crystal; space group; system; theory; remark; result
Mg₂YSi₂; P4/mmm; -; PBEsol; -; volume 19.7 Å³/atom
rubidium orthoborate; P2₁/c; -; r2SCAN; -; mean electron effective mass 0.48 m_e
TiSHI; R3m; -; rVV10; -; mean electron effective mass 1.33 m_e
2H-WSe2; P63/mmc; F on Se's site, in the growth that favours it most; r²SCAN+rVV10 with HSE06 band edges; -; "formation energy with Fermi level at valence band top (charge +1) 1.21 eV; formation energy with Fermi level at valence band top (charge 0) 2.03 eV; formation energy with Fermi level at valence band top (charge -1) 3.37 eV"
fcc Th(110)/tetragonal LaCuOSe(100); -; -; r²SCAN+rVV10; this method failed a lab check: work of separation; work of separation 1.80 J/m²
CdMoTeO6; P-421m; -; r²SCAN+rVV10; -; "elastic constant (C11) 124 GPa; elastic constant (C12) 88.6 GPa; elastic constant (C13) 31.4 GPa; elastic constant (C33) 90.1 GPa; elastic constant (C44) 19.0 GPa; elastic constant (C66) 44.6 GPa"
non-crystalline Te₇₃Si₁₄Ga₁₃; -; -; r²SCAN+D3; a learned potential made the glass; formation energy -0.055 eV/atom
Ni2GaSeS2; P1; -; r2SCAN; -; "bulk over shear modulus 2.45; longitudinal sound speed 4.78 km/s; transverse sound speed 2.45 km/s; mean sound speed 2.75 km/s; Debye temperature 308 K; minimum lattice thermal conductivity 0.77 W/(m K)"